Calculated properties

Calculations on Pb2TiSnO6 (space group R3, rhombohedral) with DFT-r2SCAN yield a conventional cell volume (hexagonal axes, 30 atoms) of 389.7 Å³ and a volume per atom of 12.99 Å³.
With DFT-r2SCAN, we obtain for Li3Ni2RhO6 (space group C2/m, monoclinic) a volume of the unit cell (24 atoms) of 209.8 Å³ and a volume per atom of 8.740 Å³.